First-principles data

DFT (LDA) run on ZrSi (Cmmm) finished: volume of the unit cell = 68.86 Å³, number of atoms in the cell = 4
r²SCAN+rVV10 run on CsSnBr3 (R-3c) finished: cell volume (hexagonal axes, 30 atoms) = 1145 Å³
DFT (r2SCAN) run on CsCoCrSe2 (I-4m2) finished: cell volume = 249.3 Å³, number of formula units Z = 2
DFT (r2SCAN) run on Zr2WMo3 (R-3m) finished: volume of the conventional unit cell (hexagonal axes) = 329.4 Å³, number of formula units Z = 3, volume per atom = 18.30 Å³
r²SCANh run on Li2HfMoO6 (R3) finished: volume of the unit cell (hexagonal axes, 30 atoms) = 315.9 Å³, volume per atom = 10.53 Å³
DFT (r2SCAN) run on K4W4O13 (Cmcm) finished: cell volume (84 atoms) = 1108 Å³
vdW-DF3-opt1 run on Al3BiTe2 (I4/mmm) finished: unit cell volume (Z = 2) = 300.7 Å³
MACE-MPA-0+D3(BJ) (machine-learned potential) run on HfSnPtSe6 (Cm) finished: cell volume V (18 atoms) = 425.5 Å³
DFT (r2SCAN) run on BaSr2Mn2Si4O14 (C2) finished: volume of the conventional unit cell = 588.8 Å³, number of atoms in the cell = 46
SCAN+rVV10 run on Al3NP2 (P3m1) finished: unit-cell volume = 100.4 Å³, number of formula units Z = 1
PBE+D3(BJ) run on HgGaSeTe (P-6m2) finished: cell volume V = 216.2 Å³, number of formula units Z = 2
DFT (r2SCAN) run on CaPtSb (P-6m2) finished: volume of the unit cell (3 atoms) = 72.27 Å³